{"compound": "Ti3LiN4", "space_group": "Pm-3m", "method": "PBEsol", "phonon-limited resistivity at 300 K along the best direction [μΩ cm]": 19.99, "ratio of the highest to the lowest resistivity by direction": 1.00, "phonon-limited resistivity at 77 K by Ziman's formula [μΩ cm]": 0.88, "rise of the phonon-limited resistivity with temperature at 300 K [% per K]": 0.509, "Drude lifetime of the electrons at 300 K [fs]": 10.7, "plasma energy in PBEsol [eV]": 4.78}